DFT (PBE) gives Cs2PtC2 (P-3m1) a unit cell volume (Z = 1) of 150.3 Å³.